Crystal; Symmetry; System; Method; Result
AuNiPd2; P4/mmm, tetragonal; double counting: fixed, kelvin: 600; PBEsol+DMFT at 600 K with a fixed double counting, paramagnetic; "DMFT spectral gap in the paramagnetic state 0.0 eV; maximum persistent local magnetic moment along one axis in the paramagnetic state (DMFT) 0.70 μB; maximum instantaneous local moment along a single axis (DMFT) 1.07 μB"
Ag2Ca3Mg7; R-3m, rhombohedral; -; r²SCAN; "interband contribution to ε_2 at 3 eV 4.7; interband contribution to ε_2 at 5 eV 2.7"
CuSn2V; P4/nmm, tetragonal; -; r²SCAN; magnetic moment per atom 0.0 Bohr magnetons per atom
MnP3Si3; P21, monoclinic; -; r²SCAN; calculated VBM–CBM gap 0.0 eV